DFT results

Crystal	Space group	System	Method	Remark	Result
Mo2Si	P-31m, No. 162	(0001) biaxial strain, ε = +1.5%	vdW-DF3-opt1	-	density of states N(E) averaged over approximately EF ± 0.2 eV 0.463 states/eV per atom
B2 CoGa	Pm-3m	-0.75% biaxial strain in the (111) plane	WC	-	density of states N(E) averaged over approximately EF ± 0.2 eV 0.700 states/eV per atom; mean carrier speed at the Fermi energy 2.649 10⁵ m/s
TaMo2C(11-20) slab	P6_3/mmc, No. 194	6.0 Å thin film	optB88-vdW	doubtful: the cells may differ in a second way, such as a distortion that only some of them made, so their differences needn't come from the stated change	density of states N(E) averaged over approximately EF ± 0.2 eV 0.746 states/eV per atom
NiB4	R-3m, No. 166	-	LDA	-	density of states N(E) averaged over approximately EF ± 0.2 eV 0.179 states/eV per atom